Simulation summary

## triclinic V4OF11 in P1
r2SCAN+U shifted to the HSE06 gap results
refractive index n (λ → ∞): 1.74
optical dielectric constant: 3.02
RI at 589 nm: 1.83
static electronic birefringence: 0.169
birefringence (λ = 589 nm): 0.222
Abbe value: 7.4